Q: What does Boltzmann equation in the hybrid HSE06 give for CuBaSiTe3 (space group No. 7)?
A: The proportion of lattice thermal conductivity due to interband phonon tunnelling at 300 K (Boltzmann transport, HSE06) is 48.12 %, the ratio of largest to smallest principal lattice thermal conductivity at 300 K from the phonon Boltzmann equation at the HSE06 level is 1.16, the lowest principal lattice thermal conductivity (LTC) at 300 K from an HSE06 phonon BTE calculation is 0.27 W/(m·K), the average phonon broadening relative to mode frequency at 300 K from the BTE with the HSE06 hybrid functional is 6.83 %, the average κL at 300 K (HSE06, BTE) is 0.29 W/(m·K) and the average lattice thermal conductivity at 300 K for a grain size of 50 nm (HSE06) is 0.200 W/(m·K).

Q: What does Boltzmann equation in the hybrid HSE06 give for In3GeO6 (space group No. 36)?
A: The proportion of lattice thermal conductivity due to interband phonon tunnelling at 300 K (Boltzmann transport, HSE06) is 14.00 % and the average phonon broadening relative to mode frequency at 300 K from the BTE with the HSE06 hybrid functional is 3.90 %.